r²SCAN+rVV10 gives CrSeS (space group P6_3mc, no. 186) a S-site V_zz of -5.46 ×10²¹ V/m², a sulfur electric field gradient (EFG) asymmetry parameter of 0.06, an absolute value of the nuclear quadrupole coupling constant of sulfur of 9.16 MHz and a position of the highest-frequency peak in the sulfur NQR spectrum of 4.58 MHz.
r2SCAN gives Y3CuSe2 (space group C2/m) a Cu-site V_zz of -2.59 ×10²¹ V/m², a copper electric field gradient (EFG) asymmetry parameter of 0.19, an absolute value of the nuclear quadrupole coupling constant of copper of 13.8 MHz and a position of the highest-frequency peak in the copper NQR spectrum of 6.93 MHz.
r2SCAN predicts that AgVF6 (space group R-3m, no. 166) has a F-site V_zz of 6.78 ×10²¹ V/m² and a fluorine electric field gradient (EFG) asymmetry parameter of 0.42.
r²SCAN+rVV10 gives SnAs4Se7 (space group P-3m1, no. 164) a Sn-site V_zz of -1.27 ×10²¹ V/m² and a tin electric field gradient (EFG) asymmetry parameter of 0.00.
r2SCAN gives LaPdCu4 (space group P-6m2) a La-site V_zz of 13.2 ×10²¹ V/m², a lanthanum electric field gradient (EFG) asymmetry parameter of 0.00, an absolute value of the nuclear quadrupole coupling constant of lanthanum of 65.8 MHz, a position of the highest-frequency peak in the lanthanum NQR spectrum of 14.1 MHz, a Pd-site V_zz of -6.12 ×10²¹ V/m² and a palladium electric field gradient (EFG) asymmetry parameter of 0.00.
r²SCAN+U gives Ni2MnSbO6 (space group P1, no. 1) a Mn-site V_zz of -5.35 ×10²¹ V/m², a manganese electric field gradient (EFG) asymmetry parameter of 0.16, an absolute value of the nuclear quadrupole coupling constant of manganese of 42.7 MHz, a position of the highest-frequency peak in the manganese NQR spectrum of 12.7 MHz, a Sb-site V_zz of -9.86 ×10²¹ V/m² and an antimony electric field gradient (EFG) asymmetry parameter of 0.10.
r2SCAN gives Y2CrN4 (space group P2_1/m, no. 11) a Cr-site V_zz of 3.01 ×10²¹ V/m², a chromium electric field gradient (EFG) asymmetry parameter of 0.21, an absolute value of the nuclear quadrupole coupling constant of chromium of 10.9 MHz and a position of the highest-frequency peak in the chromium NQR spectrum of 5.50 MHz.
r2SCAN gives TlLu2CuS4 (space group Cmcm) a Cu-site V_zz of -2.43 ×10²¹ V/m², a copper electric field gradient (EFG) asymmetry parameter of 0.73, an absolute value of the nuclear quadrupole coupling constant of copper of 12.9 MHz and a position of the highest-frequency peak in the copper NQR spectrum of 7.01 MHz.
r²SCAN+rVV10 predicts that KN2SO2F5 (space group P21/m) has a K-site V_zz of 0.45 ×10²¹ V/m², a potassium electric field gradient (EFG) asymmetry parameter of 0.43, an absolute value of the nuclear quadrupole coupling constant of potassium of 0.653 MHz, a position of the highest-frequency peak in the potassium NQR spectrum of 0.336 MHz, a S-site V_zz of -7.92 ×10²¹ V/m² and a sulfur electric field gradient (EFG) asymmetry parameter of 0.05.
r2SCAN predicts that NbPdCu (space group I4mm, no. 107) has a Nb-site V_zz of -1.88 ×10²¹ V/m², a niobium electric field gradient (EFG) asymmetry parameter of 0.00, an absolute value of the nuclear quadrupole coupling constant of niobium of 14.5 MHz, a position of the highest-frequency peak in the niobium NQR spectrum of 2.42 MHz, a Pd-site V_zz of 2.39 ×10²¹ V/m² and a palladium electric field gradient (EFG) asymmetry parameter of 0.00.
r²SCAN+rVV10 predicts that Ba2CuAgAs2 (space group P-6m2) has a Ba-site V_zz of -3.80 ×10²¹ V/m², a barium electric field gradient (EFG) asymmetry parameter of 0.00, an absolute value of the nuclear quadrupole coupling constant of barium of 21.7 MHz, a position of the highest-frequency peak in the barium NQR spectrum of 10.9 MHz, a Cu-site V_zz of 9.36 ×10²¹ V/m² and a copper electric field gradient (EFG) asymmetry parameter of 0.00.
r2SCAN predicts that RbIn3Cr2O8(OH)6 (space group R-3m) has a Rb-site V_zz of -2.60 ×10²¹ V/m², a rubidium electric field gradient (EFG) asymmetry parameter of 0.00, an absolute value of the nuclear quadrupole coupling constant of rubidium of 8.41 MHz, a position of the highest-frequency peak in the rubidium NQR spectrum of 4.20 MHz, an In-site V_zz of 9.17 ×10²¹ V/m² and an indium electric field gradient (EFG) asymmetry parameter of 0.32.
r2SCAN gives Ni15PdGe4 (space group P4/mmm, no. 123) a Pd-site V_zz of -1.14 ×10²¹ V/m², a palladium electric field gradient (EFG) asymmetry parameter of 0.00, an absolute value of the nuclear quadrupole coupling constant of palladium of 18.1 MHz and a position of the highest-frequency peak in the palladium NQR spectrum of 5.44 MHz.
r2SCAN predicts that RbCmP4O12 (space group C2/c, no. 15) has a Rb-site V_zz of -2.80 ×10²¹ V/m², a rubidium electric field gradient (EFG) asymmetry parameter of 0.72, an absolute value of the nuclear quadrupole coupling constant of rubidium of 9.03 MHz and a position of the highest-frequency peak in the rubidium NQR spectrum of 4.89 MHz.
r²SCAN+rVV10 predicts that RhTe6Cl3 (space group R-3c) has a Rh-site V_zz of -1.87 ×10²¹ V/m², a rhodium electric field gradient (EFG) asymmetry parameter of 0.00, a Te-site V_zz of 55.8 ×10²¹ V/m², a tellurium electric field gradient (EFG) asymmetry parameter of 0.60, a Cl-site V_zz of -9.30 ×10²¹ V/m² and a chlorine electric field gradient (EFG) asymmetry parameter of 0.10.
r2SCAN gives Mg11Cu4In9 (space group Cmmm, no. 65) a Cu-site V_zz of 1.38 ×10²¹ V/m², a copper electric field gradient (EFG) asymmetry parameter of 0.39, an absolute value of the nuclear quadrupole coupling constant of copper of 7.34 MHz and a position of the highest-frequency peak in the copper NQR spectrum of 3.76 MHz.
r2SCAN gives Hf2Ag (space group I4/mmm) a Hf-site V_zz of 3.59 ×10²¹ V/m², a hafnium electric field gradient (EFG) asymmetry parameter of 0.00, an absolute value of the nuclear quadrupole coupling constant of hafnium of 292 MHz, a position of the highest-frequency peak in the hafnium NQR spectrum of 62.7 MHz, an Ag-site V_zz of -6.78 ×10²¹ V/m² and a silver electric field gradient (EFG) asymmetry parameter of 0.00.
r²SCAN+rVV10 gives Cs3Rb2NaCl6 (space group C2/m, no. 12) a Rb-site V_zz of 2.96 ×10²¹ V/m², a rubidium electric field gradient (EFG) asymmetry parameter of 0.11, an absolute value of the nuclear quadrupole coupling constant of rubidium of 9.57 MHz, a position of the highest-frequency peak in the rubidium NQR spectrum of 4.79 MHz, a Na-site V_zz of 0.17 ×10²¹ V/m² and a sodium electric field gradient (EFG) asymmetry parameter of 0.50.
r2SCAN gives Pd8Cu2In (space group C2/m, no. 12) a Cu-site V_zz of -0.69 ×10²¹ V/m², a copper electric field gradient (EFG) asymmetry parameter of 0.42, an absolute value of the nuclear quadrupole coupling constant of copper of 3.69 MHz, a position of the highest-frequency peak in the copper NQR spectrum of 1.90 MHz, an In-site V_zz of 2.09 ×10²¹ V/m² and an indium electric field gradient (EFG) asymmetry parameter of 0.46.
r2SCAN predicts that Na2Ag2ThS4 (space group C2/m, no. 12) has a Th-site V_zz of 18.1 ×10²¹ V/m², a thorium electric field gradient (EFG) asymmetry parameter of 0.12, an absolute value of the nuclear quadrupole coupling constant of thorium of 1362 MHz and a position of the highest-frequency peak in the thorium NQR spectrum of 408 MHz.
r²SCAN+U gives PbVWO6 (space group C2, no. 5) a Pb-site V_zz of -7.76 ×10²¹ V/m², a lead electric field gradient (EFG) asymmetry parameter of 0.30, a V-site V_zz of 5.07 ×10²¹ V/m², a vanadium electric field gradient (EFG) asymmetry parameter of 0.25, an absolute value of the nuclear quadrupole coupling constant of vanadium of 6.37 MHz and a position of the highest-frequency peak in the vanadium NQR spectrum of 1.36 MHz.
r²SCAN+rVV10 predicts that Cs3AcPu2Se6 (space group C2/m, no. 12) has an Ac-site V_zz of 15.4 ×10²¹ V/m² and an actinium electric field gradient (EFG) asymmetry parameter of 0.04.
r2SCAN predicts that Sc4CBiSb (space group Cmcm, no. 63) has a Sb-site V_zz of -5.51 ×10²¹ V/m², an antimony electric field gradient (EFG) asymmetry parameter of 0.07, an absolute value of the nuclear quadrupole coupling constant of antimony of 72.4 MHz and a position of the highest-frequency peak in the antimony NQR spectrum of 21.7 MHz.
r²SCAN+rVV10 predicts that K3YI6 (space group R-3) has an Y-site V_zz of 0.065 ×10²¹ V/m², an yttrium electric field gradient (EFG) asymmetry parameter of 0.00, an I-site V_zz of 14.7 ×10²¹ V/m², an iodine electric field gradient (EFG) asymmetry parameter of 0.08, an absolute value of the nuclear quadrupole coupling constant of iodine of 244 MHz and a position of the highest-frequency peak in the iodine NQR spectrum of 73.2 MHz.